{"compound": "Tl2Ag3(PO4)3", "space_group": "#15", "method": "DFT-r2SCAN", "average QTAIM charge of Tl [e]": 1.81, "average QTAIM charge of Ag [e]": 0.75, "average QTAIM charge of P [e]": 3.85, "average QTAIM charge of O [e]": -1.45}
{"compound": "ordered CoGa0.5Al0.5", "space_group": "#225", "method": "DFT-r2SCAN", "real part of the dielectric constant at a wavelength of 633 nm": 0.01, "imaginary relative permittivity (2nk) at 633 nm": 22}
{"compound": "post-perovskite sodium zinc fluoride", "space_group": "#63", "system": "neutral zinc antisite on the sodium site (Zn_Na), 30-atom cell, chemical potentials of the pure elements", "method": "SCAN+rVV10", "remark": "doubtful: it includes the strain energy of another functional's geometry", "formation enthalpy [eV]": 4.29}
{"compound": "LuGeBi", "space_group": "#63", "system": "lattice fixed to that of YGeBi", "method": "DFT-HSE06", "density of electronic states g(E) within roughly 0.2 eV on either side of the Fermi level [states/eV per atom]": 0.333}
{"compound": "β-In0.25Ga1.75O3/β-In0.5Ga1.5O3 on β-In0.5Ga1.5O3(010)", "method": "a dielectric-dependent hybrid+SOC", "remark": "this method failed a lab check: barrier for holes", "valence-band edge of β-In0.25Ga1.75O3 above that of β-In0.5Ga1.5O3 [eV]": -0.016}
{"compound": "Sc5In3", "space_group": "Cmmm", "method": "TM", "density of electronic states g(E) within roughly 0.2 eV on either side of the Fermi level [states/eV per atom]": 1.254}
{"compound": "C3H4BN2Cl3", "space_group": "#2", "system": "chlorine-site vacancy (V_Cl), Wyckoff 2i, at 0.26 0.25 0.94 in direct coordinates", "method": "DD-RSH-CAM", "transition level ε(1+/1-) measured from the VBM [eV]": 3.89, "transition level ε(1+/1-) measured down from the CBM [eV]": 3.74}
{"compound": "CeCuIn", "space_group": "#189", "method": "DFT-r2SCAN", "electric field gradient (EFG) Vzz at indium nuclei [×10²¹ V/m²]": 6.84, "η of the EFG at In": 0.17, "magnitude of CQ(In) [MHz]": 128, "highest NQR transition frequency for In [MHz]": 21.2}
{"compound": "La4Ni3Pb4", "space_group": "#146", "method": "DFT-r2SCAN", "occupation n_5d per La atom": 2.2, "occupied La 5d band centre relative to EF [eV]": -1.98, "occupation n_4f per La atom": 0.2, "occupied La 4f band centre relative to EF [eV]": -1.53, "occupation n_3d per Ni atom": 8.9, "occupied Ni 3d band centre relative to EF [eV]": -1.83}
{"compound": "ordered Mg0.75Hg0.25Se", "space_group": "#215", "method": "DFT-PBEsol", "remark": "without LO-TO splitting", "highest phonon wavenumber at q = 0 (without LO–TO splitting) [1/cm]": 294}
{"compound": "Rb6BaBr8", "space_group": "Fm-3m", "method": "r2SCAN+rVV10", "ΔE(VB1–VB2) [eV]": 0.00}
{"compound": "Mg2ZnN2", "space_group": "#139", "method": "DFT-r2SCAN", "effective LO phonon energy ħω_LO [meV]": 70}
{"compound": "MnTaSe3", "space_group": "P21/m", "system": "at 1 GPa", "method": "rVV10", "V/N [Å3/atom]": 20.8}
{"compound": "Zn2Sn2SbAs3(110)", "space_group": "#5", "system": "outermost layer Zn, subsurface As and, on the other side, outermost layer As, subsurface Zn", "method": "r2SCAN+rVV10", "average surface formation energy [J/m^2]": 0.81, "mean tensile surface stress τ (in-plane average) [N/m]": 1.2}
{"compound": "zircon-type ZrSiO4", "system": "zirconium-site vacancy (V_Zr)", "method": "r2SCAN with HSE06 band edges", "300 K emission peak width (FWHM) for capture of a CBM electron by the -3 charge state [eV]": 0.81}
{"compound": "CaCuF5", "space_group": "#15", "method": "DFT-r2SCAN", "distance between the nearest copper and fluorine atoms [Å]": 1.84, "distance between the nearest calcium and fluorine atoms [Å]": 2.20}
{"compound": "Ba2HgS5", "space_group": "Pnma", "method": "DFT-HSE06", "theoretical band-gap energy [eV]": 2.67}
{"compound": "amorphous Si75Al25 oxynitride with 51% N", "method": "r2SCAN+rVV10", "remark": "a learned potential made the glass", "Cahill-Pohl minimum thermal conductivity at 300 K [W/(m K)]": 1.5, "Cahill–Pohl κ_min in the high-temperature limit [W/(m K)]": 2.0, "longitudinal sound speed cL [km/s]": 8.63, "shear wave velocity [km/s]": 4.94}
{"compound": "TaMnFe", "space_group": "#74", "method": "DFT-r2SCAN", "CIELAB lightness L*": 82, "colour parameter a*": -1, "CIELAB yellow-blue coordinate b*": 5, "chroma in the CIE L*a*b* colour space": 5}
{"compound": "LaMg11Pt", "space_group": "#12", "method": "DFT-r2SCAN", "plasma frequency [eV]": 3.93, "root mean square (RMS) electron velocity on the Fermi surface [×10⁵ m/s]": 5.22, "product of resistivity and mean free path [×10⁻¹⁶ Ω m²]": 18.1, "lowest plasma frequency ωp [eV]": 3.60, "largest intraband plasma frequency [eV]": 4.41, "ρλ product along the best axis [×10⁻¹⁶ Ω m²]": 16.0}
{"compound": "CuInSiSe4", "space_group": "#82", "method": "r2SCAN+rVV10", "shear modulus μ [GPa]": 20.9, "Young's modulus E [GPa]": 53.8, "Poisson's ratio ν": 0.29, "ρ [g/cm^3]": 5.03, "bulk modulus [GPa]": 42.0, "Ranganathan–Ostoja-Starzewski anisotropy index": 1.3}
{"compound": "LaCoGe", "space_group": "P4/nmm", "method": "revTPSS", "remark": "the magnetic order is undecided", "magnetic moment per atom [Bohr magnetons per atom]": 0.14}
{"compound": "ordered AlAs0.6Sb0.4", "space_group": "#119", "method": "PET-OMAD-S+D3(BJ) (machine-learned potential)", "B0 [GPa]": 64}
{"compound": "α-strontium germanate", "method": "DFT-r2SCAN", "ΔE(VB1–VB2) [eV]": 0.00}
{"compound": "Ta5CuGe2", "space_group": "I4/mcm", "method": "DFT-r2SCAN", "magnetic moment per atom [Bohr magnetons per atom]": 0.00}
{"compound": "SrNi6Zn6", "space_group": "#71", "method": "DFT-r2SCAN", "C_abs/V of a small sphere in water (400–700 nm) [μm²/μm³]": 19, "C_abs/V of a small sphere in water (700–1350 nm) [μm²/μm³]": 4.1}
{"compound": "In2Ga3P2As3", "space_group": "#44", "system": "-2% biaxial strain parallel to (001)", "method": "PET-MAD-S 1.6 (machine-learned potential)", "V/N [Å3/atom]": 23.4}
{"compound": "Mn2CoInC", "space_group": "#123", "method": "DFT-r2SCAN", "elastic constant C11 [GPa]": 273, "elastic constant C12 [GPa]": 69.1, "elastic constant C13 [GPa]": 96.6, "elastic constant C33 [GPa]": 272, "elastic constant C44 [GPa]": 76.1, "elastic constant C66 [GPa]": 70.3}
{"compound": "V2FeGe", "space_group": "#40", "method": "DFT-r2SCAN", "plasma frequency [eV]": 1.87, "root mean square (RMS) electron velocity on the Fermi surface [×10⁵ m/s]": 1.74, "product of resistivity and mean free path [×10⁻¹⁶ Ω m²]": 27.0, "lowest plasma frequency ωp [eV]": 1.49, "largest intraband plasma frequency [eV]": 2.15, "ρλ product along the best axis [×10⁻¹⁶ Ω m²]": 21.7}
{"compound": "wurtzite-derived Zn2PN3(100) on a monoclinic HfZrO4(10-2) [ferroelectric hafnia (210)] substrate", "method": "r2SCAN+rVV10", "work of separation W_sep [J/m^2]": 1.68, "shortest nearest-neighbor distance across the interface [Å]": 1.94, "interface dipole potential step ΔV [eV]": 0.29}
{"compound": "RbNa2Sn2Br7", "space_group": "Imm2", "method": "r2SCAN+rVV10", "electron band mass [m_0]": 0.31}
{"compound": "SrAgAsO4", "space_group": "#63", "system": "molybdenum dopant on an arsenic site (Mo_As)", "method": "r2SCAN with HSE06 band edges", "remark": "further charges may be stable", "transition level ε(1+/0) measured from the VBM [eV]": 2.60, "transition level ε(1+/0) measured down from the CBM [eV]": 0.52}